DFT results

According to r2SCAN, tetragonal Re$_2$IrAl$_2$ (space group I4/mmm, tetragonal) has a mass per unit volume of 14.83 g cm⁻³, an E$_{hull}$ (compound itself excluded from the hull) of -4 meV/atom, a cohesive energy E$_c$ of 6.48 eV atom⁻¹ and a density of states at the Fermi level of 0.35 per eV per atom.
At the r2SCAN level, CuMg31O32 (space group Pm-3m) shows a B/G of 1.49, a longitudinal acoustic velocity of 9.14 km/s, a S-wave velocity V$_S$ of 5.44 km/s, a mean sound speed of 6.03 km/s, a Debye temperature of 853 K and a κ$_{min}$ of 2.5 W/m-K.